With r2SCAN meta-GGA, we obtain for rhombohedral Rh3Al4 intermetallic in R-3m a unit cell volume (hexagonal axes) of 306.8 Å³ and a number of formula units Z of 3.
With r2SCAN meta-GGA, we obtain for trigonal Hg2BF4 in P-3m1 a unit-cell volume of 284.2 Å³ and a number of formula units Z of 2.
Calculations on tetragonal RhCo6Pt intermetallic in P4/mmm with DFT (PBEsol) yield a unit cell volume of 93.11 Å³ and a number of atoms in the cell of 8.
With r2SCAN meta-GGA, we obtain for tetragonal Ti5Rh4Pt intermetallic in P4/mmm a unit cell volume (Z = 1) of 148.7 Å³.
Calculations on orthorhombic rubidium barium tantalum oxide (RbBa2TaO5) in Immm with r2SCAN meta-GGA yield a conventional cell volume of 320.5 Å³, a number of formula units Z of 2 and a volume per atom of 17.81 Å³.
With r2SCAN meta-GGA, we obtain for tetragonal Sr(PF6)F in P4/nmm a unit cell volume of 238.0 Å³ and a number of atoms in the cell of 18.
With DFT (PBEsol), we obtain for cubic lithium ytterbium telluride (LiYbTe2) in Fd-3m a volume of the unit cell of 1709 Å³, a number of atoms in the cell of 64 and a volume per atom of 26.70 Å³.
With EAM (force field), we obtain for WMoPt2 in Pmm2 a unit cell volume (4 atoms) of 65.48 Å³.